Calculated properties

At the r²SCAN level, ZrPdSb (P6_3mc) shows a net moment per formula unit of 0.00 μB.
At the revPBE+D3 level, cobalt orthosilicate (Co2SiO4) (Pnma) (remark: D3 may have made this false; in its own antiferromagnetic order) shows a net moment per formula unit of 0.00 μB.